According to r²SCAN+rVV10, NaCl-type ScP has a volume of the unit cell (8 atoms) of 149.3 Å³ and a volume per atom of 18.66 Å³.
According to DFT-LDA, CoPb (space group Pm-3m) has a volume of the unit cell of 33.11 Å³ and a number of atoms in the cell of 2.
At the r2SCAN meta-GGA level, K$_{2}$NaOsO$_{6}$ (space group Fm$\bar{3}$m) shows a volume of the unit cell of 571.6 Å³ and a number of formula units Z of 4.
At the DFT (PBE) level, ThPt2 (space group P6/mmm) shows a volume of the unit cell of 66.30 Å³, a number of atoms in the cell of 3 and a volume per atom of 22.10 Å³.
At the HSE06 hybrid DFT level, AgCuAsO$_{4}$ (space group I$\bar{4}$) (remark: doubtful: it relaxed to a cell whose proportions differ from the given one's by over 8%) shows a volume of the unit cell (Z = 2) of 202.7 Å³.
According to optB88-vdW, LaB$_{4}$ (space group P4/mbm) has a volume of the unit cell of 224.2 Å³ and a number of atoms in the cell of 20.
At the DFT (PBEsol) level, CaHgCl$_{3}$ (space group R3c) shows a volume of the unit cell (hexagonal axes, 30 atoms) of 829.3 Å³.
At the PET-OMAD-S (machine-learned potential) level, Au$_{2}$In$_{2}$Bi (space group P3m1) shows a volume of the unit cell (5 atoms) of 122.9 Å³ and a volume per atom of 24.58 Å³.
At the r²SCAN+rVV10 level, CdSeO$_{3}$ (space group Pnma) shows a volume of the unit cell of 267.6 Å³ and a number of formula units Z of 4.
According to DFT (PBEsol), Y$_{2}$CoMnCSi$_{2}$ (space group Cm) has a volume of the unit cell (14 atoms) of 210.9 Å³.
According to r2SCAN meta-GGA, Pb2SnSe3 (space group Immm) has a volume of the unit cell (12 atoms) of 345.1 Å³.
At the rVV10 level, GaBAs$_{2}$ (space group P$\bar{6}$m2) shows a volume of the unit cell (4 atoms) of 95.21 Å³.
At the r²SCAN+D3(BJ) level, HfTa$_{2}$S$_{2}$Se$_{4}$ (space group P3m1) shows a volume of the unit cell (9 atoms) of 204.7 Å³.
At the r²SCAN+D3(BJ) level, HfTi2Te6 (space group P-31m) shows a volume of the unit cell (9 atoms) of 254.6 Å³.
At the r2SCAN meta-GGA level, MoTaAs$_{3}$ (space group C2/m) shows a volume of the unit cell (20 atoms) of 368.7 Å³.
According to HSE06 hybrid DFT, Mg$_{3}$NbAu$_{4}$ (space group P4/mmm) has a volume of the unit cell of 139.9 Å³ and a number of formula units Z of 1.